Ta3Sb (111) (Pm-3n) was studied in r²SCAN+rVV10, where its E_surf equals 2.48 J m-2. The (11-2) surface of CuCoSe2 (Cm) was studied in DFT-r2SCAN, where its E_surf equals 0.45 J m-2. Within DFT (LDA), a (100) slab of SrZnO2 (strontium zinc oxide) (Pnma) (14.5 Å thick layer) (remark: doubtful: it includes the strain energy of another functional's geometry) is found to have an E_surf of 1.47 J m-2. Within DFT-r2SCAN, Hf2Cr2C3 (100) (C2/m) (terminated by a half layer of C over Hf) is found to have an E_surf of 3.02 J m-2. In4Se5S (201) (C2/m) was studied in r²SCAN+rVV10, where its E_surf equals 0.30 J m-2. The (100) surface of NaCd2Ta2N5 (Cmc21) was studied in DFT-r2SCAN, where its E_surf equals 0.89 J m-2. The (10-10) surface of GdCo3ZnB (P6/mmm) was studied in DFT-r2SCAN, where its E_surf equals 1.96 J m-2. Within DFT-r2SCAN, tetragonal diiron boride (112) is found to have an E_surf of 2.63 J m-2. Y4BS3 (100) (I4/mmm) was studied in DFT-PBEsol, where its E_surf equals 0.81 J m-2. Cu9O2(PO4)4(OH)2 (001) (P-1) (terminated by O (out of CuO) over CuO, P (out of OP), a half layer of O, a half layer of O, O (out of OP), H, Cu, Cu (out of CuO) and O) was studied in DFT-r2SCAN, where its E_surf equals 0.72 J m-2. Within r²SCAN+rVV10, BiNiFeSbS2 (10-2) (P2_1) is found to have an E_surf of 0.77 J m-2. The (10-10) surface of wurtzite BP (P63mc) (ending in BP over BP) was studied in DFT-r2SCAN, where its E_surf equals 1.59 J m-2.